Simulation summary

Ti2VMo6 (space group C2/m) / r2SCAN meta-GGA / E_form: -0.12 eV/atom
TaV2Co5 (space group I4/mmm) / r2SCAN meta-GGA / mean Ta Bader volume: 13.5 Å3 / mean V Bader volume: 9.9 Å3 / mean Co Bader volume: 13.0 Å3
cuspidine-type Nd4Al2O9 / r2SCAN meta-GGA (remark: 4f levels left out) / energy above the ground-state hull: 23 meV atom⁻¹ / ρ: 5.68 g/cm3
interface of Ga0.8125In0.1875As with In0.1875Al0.0625Ga0.75As0.75Sb0.25, pseudomorphic on GaAs(001) / HSE06 + spin-orbit coupling / conduction band offset of the second layer with respect to the first layer: 0.136 eV / valence band offset of the first layer with respect to the second layer: -0.358 eV / theoretical energy gap of the first layer: 1.03 eV / theoretical energy gap of the second layer: 0.813 eV
PdAlPaO6 (space group P312) / r2SCAN meta-GGA / Vzz at the Al nucleus: 0.28 ×10²¹ V/m² / asymmetry parameter of the electric field gradient at Al: 0.00 / Al NQCC (absolute value): 1.00 MHz / highest NQR transition frequency for Al: 0.301 MHz / Vzz at the Pa nucleus: -35.9 ×10²¹ V/m² / asymmetry parameter of the electric field gradient at Pa: 0.00
LiZn2GaS4 (space group I-42m), aluminum at the zinc position (Al_Zn), on 1 of 8 sublattice sites / r2SCAN meta-GGA / cell length a: 5.472 Å / c-axis lattice parameter: 10.66 Å / mean dopant-site bond length (CN = 4): 2.286 Å / per-atom volume change ΔV/V0: 1.360 %
Hg3BeS4 (space group I-42m) / HSE06 hybrid DFT / theoretical minimum direct band gap: 1.41 eV
Y2Pd3Zn5 (space group C2/c) / r2SCAN meta-GGA / Y 4d orbital occupancy per atom: 2.4 / centroid of the occupied Y 4d PDOS (EF = 0): -2.23 eV / Pd 4d orbital occupancy per atom: 9.5 / centroid of the occupied Pd 4d PDOS (EF = 0): -3.35 eV / Zn 3d orbital occupancy per atom: 10 / centroid of the occupied Zn 3d PDOS (EF = 0): -7.34 eV
CaHfRh2 (space group P4/mmm) / r2SCAN meta-GGA / interband ε2 at 0.5 eV: 88 / interband ε2 at 0.75 eV: 56 / interband ε2 at 1 eV: 31 / interband ε2 at 1.25 eV: 17 / interband ε2 at 1.5 eV: 15 / interband ε2 at 2 eV: 11
Hf2SnS5Se (space group P3m1) / r2SCAN+D3(BJ) / electron band mass: 0.52 mₑ
EuBi2S4 (space group Pnma) / r2SCAN meta-GGA / pressure coefficient of the band gap dE_g/dP: -5.2 meV/GPa / theoretical slope of Eg versus the natural logarithm of volume: 0.30 eV / theoretical rate of change of the minimum vertical gap with the natural logarithm of volume: 0.09 eV / fractional change in magnetic moment per fractional change in volume: 0.02 / bulk modulus −V(∂P/∂V): 58.1 GPa
MnFe2Ga3 (space group Cmmm) / r2SCAN meta-GGA / Mn 3d PDOS at EF (states/eV/Mn atom): 0.51 / Fe 3d PDOS at EF (states/eV/Fe atom): 0.68 / Ga 4s PDOS at EF (states/eV/Ga atom): 0.014 / Ga 4p PDOS at EF (states/eV/Ga atom): 0.17
Sr3P4 (space group Fdd2) / r2SCAN+rVV10 / hole effective mass along the c axis: 1.7 mₑ / mh* along a: 1.8 mₑ / b-axis hole mass mh,b: 2.2 mₑ
TaMo2C2 (space group R-3m) / HSE06 hybrid DFT / theoretical band gap: 0.00 eV
Rb2AuCuSe2 (space group C2/m), +2% strain along [100], no Poisson relaxation / r2SCAN meta-GGA (remark: without LO-TO splitting) / highest optical phonon frequency at Γ: 305 cm-1
Cs2SrSnCl6 (space group Fm-3m) / r2SCAN+rVV10 / volume: 35.0 Å3/atom
half-Heusler TmPtSb / HSE06 hybrid DFT / ε∞: 16.0 / n: 4.00 / double refraction: 0.000 / R (below Eg): 0.360 / electronic polarizability: 13.7 Å³ per formula unit
Cu2AuGe4 (space group C2/m) / r2SCAN meta-GGA / interband ε2 at 3 eV: 10 / interband ε2 at 5 eV: 6.1
Mg2MoO5 (space group P-1) / r2SCAN meta-GGA / ρ: 4.12 g/cm3 / energy above the convex hull of competing phases: 95 meV atom⁻¹ / atomization energy per atom: 5.42 eV/atom
WCrB (space group Pmma) / r2SCAN meta-GGA / saturation magnetic polarisation Js: 0.16 T / spin polarization at the Fermi level: -32 %
NiPdAuZn (space group F-43m) / r2SCAN meta-GGA / mean Ni Bader volume: 11.1 Å3 / mean Pd Bader volume: 15.9 Å3 / mean Au Bader volume: 18.3 Å3 / mean Zn Bader volume: 10.6 Å3
SrCuMg30O32 (space group P4/mmm) / r2SCAN+U / Vzz at the Sr nucleus: 4.85 ×10²¹ V/m² / asymmetry parameter of the electric field gradient at Sr: 0.00 / Sr NQCC (absolute value): 35.8 MHz / highest NQR transition frequency for Sr: 5.97 MHz / Vzz at the Cu nucleus: 18.2 ×10²¹ V/m² / asymmetry parameter of the electric field gradient at Cu: 0.00
GdTiGe (space group I4/mmm) / r2SCAN meta-GGA / avg. Bader charge (Gd): 1.30 e / avg. Bader charge (Ti): 0.77 e / avg. Bader charge (Ge): -2.07 e
silver indium telluride (space group I-42d), nitrogen at the tellurium position (N_Te) / HSE06 hybrid DFT / transition level ε(0/−) measured from the VBM: 0.03 eV / transition level ε(0/−) measured down from the CBM: 0.96 eV
LaPt4In (space group F-43m) / PBEsol + spin-orbit coupling / transition temperature Tc calculated with μ* set to 0.10: 2.5 K / transition temperature Tc calculated with μ* set to 0.16: 1.3 K
Cs2VS3 (space group Cmcm) / r2SCAN+rVV10 / theoretical band gap: 0.98 eV
C15H12N10O2 (space group P-1) / r2SCAN+rVV10 / energy above the ground-state hull: 284 meV atom⁻¹ / atomization energy per atom: 5.07 eV/atom / ρ: 1.60 g/cm3
YIn2Ga3O9 (space group P63cm) / HSE06 hybrid DFT / theoretical band gap: 3.73 eV
YReNSeF2 (space group P-1) / r2SCAN+rVV10 / theoretical band gap: 1.43 eV
Cu2NpI6 (space group C2/m) / HSE06 hybrid DFT / theoretical single-spin-channel band gap: 2.97 eV
YAu2Ge2 (space group I4/mmm), at 9 GPa / r2SCAN meta-GGA / lowest q = 0 optical phonon frequency ν_opt (minus sign if imaginary): 38.79 cm-1
AgCo2BO4 (space group I-42m) / PET-OMat-S (machine-learned potential) (remark: not the ground state) / lowest q = 0 optical phonon frequency ν_opt (minus sign if imaginary): 84.43 cm-1